NaNiSe2 (space group C2/c, monoclinic), (001)-plane biaxial strain: +2% by PET-OMat-S (machine-learned potential) (remark: doubtful: it relaxed to a cell whose proportions differ from the given one's by over 8%) → strain energy Es 3.364 meV/atom, average of the two in-plane principal stresses (tension taken as positive) 1.177 GPa
rock-salt lead(II) sulfide, (111)-plane biaxial strain: -1.5% by PW91 → strain energy Es 3.217 meV/atom, average of the two in-plane principal stresses (tension taken as positive) -1.252 GPa
Al (aluminum) (space group Fm-3m, cubic), (110)-plane biaxial strain: +1% by PBEsol (remark: doubtful: the k-mesh, or the interpolation on it, may be too coarse) → strain energy Es 1.228 meV/atom, average of the two in-plane principal stresses (tension taken as positive) 1.548 GPa
Nb3VC2 (space group P3m1, trigonal), [1-100]–[11-20] shear strain: +1.5% by LDA → strain energy Es 1.286 meV/atom, σ_shear 2.137 GPa
ordered Sc0.5Al0.5N (space group P3m1, trigonal), (0001)-plane biaxial strain: -1.2% by PET-OMAD-S (machine-learned potential) → strain energy Es 2.587 meV/atom, average of the two in-plane principal stresses (tension taken as positive) -2.757 GPa
half-Heusler YNiSb, (001)-plane biaxial strain: +2.4% by PBE → strain energy Es 14.99 meV/atom, average of the two in-plane principal stresses (tension taken as positive) 4.403 GPa
ordered InP0.75As0.25 (space group Cm, monoclinic), (001)-plane biaxial strain: +1% by GFN1-xTB (tight binding) → strain energy Es 1.436 meV/atom, average of the two in-plane principal stresses (tension taken as positive) 0.849 GPa
C (carbon) (space group Fmmm, orthorhombic), uniaxially strained by +1% along [100] by optB88-vdW → strain energy Es 2.776 meV/atom, σ_uniaxial (tensile > 0) 10.01 GPa
ordered Mg0.5Zn0.5O (space group P4/mmm, tetragonal), uniaxially strained by -3% along [110] by PBE → strain energy Es 6.237 meV/atom, σ_uniaxial (tensile > 0) -7.017 GPa
Sc2InN3 (space group Immm, orthorhombic), (001)-plane biaxial strain: +2.4% by PBEsol → strain energy Es 16.98 meV/atom, average of the two in-plane principal stresses (tension taken as positive) 9.640 GPa
SnSeTe, atomically thin sheet, under an in-plane biaxial strain of +2.4% by PW91 (remark: doubtful) → strain energy Es 9.138 meV/atom
Ba3SrTa2O9 (space group P-3m1, trigonal), (11-20)-plane biaxial strain: +1.6% by PET-MAD-S 1.6 (machine-learned potential) → strain energy Es 4.115 meV/atom, average of the two in-plane principal stresses (tension taken as positive) 2.580 GPa